Simulation summary

| formula | functional | remark | result |
|---|---|---|---|
| amorphous Si35N33H21C11 at 2.278 g/cm³ | r2SCAN+rVV10 | a learned potential made the glass; this method failed its lab check; its conductivities tend to be low | thermal conductivity at 100 K from Allen-Feldman theory 0.359 W/m·K; thermal conductivity at 150 K from Allen-Feldman theory 0.555 W/m·K; thermal conductivity at 200 K from Allen-Feldman theory 0.702 W/m·K; thermal conductivity at 250 K from Allen-Feldman theory 0.811 W/m·K; thermal conductivity at 400 K from Allen-Feldman theory 1.00 W/m·K; thermal conductivity at 500 K from Allen-Feldman theory 1.07 W/m·K |
| melt-quenched amorphous SiN:H (69 at.% Si, 16 at.% N and 15 at.% H, ρ = 2.211 g/cm³) | r2SCAN+rVV10 | a learned potential made the glass; this method failed its lab check; its conductivities tend to be low | thermal conductivity at 600 K from Allen-Feldman theory 0.699 W/m·K |
| melt-quenched amorphous SiN₀.₁₂₄ (ρ = 2.512 g/cm³) | r2SCAN+rVV10 | a learned potential made the glass; this method failed its lab check; its conductivities tend to be low | thermal conductivity at 100 K from Allen-Feldman theory 0.455 W/m·K; thermal conductivity at 150 K from Allen-Feldman theory 0.610 W/m·K; thermal conductivity at 200 K from Allen-Feldman theory 0.700 W/m·K; thermal conductivity at 250 K from Allen-Feldman theory 0.755 W/m·K; thermal conductivity at 400 K from Allen-Feldman theory 0.827 W/m·K; thermal conductivity at 500 K from Allen-Feldman theory 0.846 W/m·K |
| amorphous Sb60Se30Te10 | r2SCAN+rVV10 | a learned potential made the glass; this method failed its lab check; its conductivities tend to be low | thermal conductivity at 600 K from Allen-Feldman theory 0.181 W/m·K |